cubic MgZrRhPd in F-43m by r2SCAN → plasma frequency ω_p 5.37 eV, root-mean-square Fermi velocity 5.90 ×10⁵ m/s, resistivity–mean free path product (ρλ) 10.3 ×10⁻¹⁶ Ω m²
Pnma LaAsTe (001) with a Pm-3m YAg (100) overlayer by r2SCAN+rVV10 → shortest interatomic distance across the interface 2.79 Å